Simulation summary

m-hafnium oxide, (S_O–S_O) defect complex
functional: r²SCAN
remark: the host may rearrange around S_O–S_O(+8); S_O–S_O(+8) may not be converged; S_O–S_O(+6) may not be converged; the host may rearrange around S_O–S_O(+6); a level of S_O–S_O may be missing
transition level above valence band (+8/+6): -0.09 eV